Simulation summary

Compound, Space group, Theory, Result
monoclinic Nb2Sn3S10, C2/m, rVV10, cell volume (Z = 2) 694.7 Å³
tetragonal K2ScF5, P4/mmm, SG4, cell volume 154.0 Å³; number of formula units Z 1; volume per atom 19.25 Å³
tetragonal CaRhAs2, I4/mmm, r2SCAN, volume of the unit cell 321.1 Å³; number of formula units Z 4
orthorhombic Lu3Sb2Se, Immm, r2SCAN, cell volume V (12 atoms) 313.0 Å³; volume per atom 26.08 Å³
rhombohedral CdZnO2, R3m, vdW-DF-cx+U, volume of the unit cell (hexagonal axes) 160.1 Å³; number of atoms in the cell 12
cubic SrF2, Fm-3m, LDA, volume of the unit cell (12 atoms) 182.9 Å³
trigonal Y3Pd2Zn, P-3m1, r2SCAN, unit cell volume (Z = 2) 261.7 Å³; volume per atom 21.81 Å³
orthorhombic SnSi3, Pmn21, PET-OMat-S (machine-learned potential), unit cell volume (8 atoms) 190.5 Å³
CdHg3Te4, I-42m, HSE06, cell volume 565.1 Å³; number of formula units Z 2; volume per atom 35.32 Å³
orthorhombic Zr2CSi, Pmn21, MS1, cell volume V (Z = 2) 131.2 Å³
monoclinic K2Te2O5, P21/c, r2SCAN, volume of the unit cell (Z = 4) 647.3 Å³; volume per atom 17.98 Å³
Sc3NiC4, Immm, LDA, volume of the conventional unit cell 169.5 Å³; number of atoms in the cell 16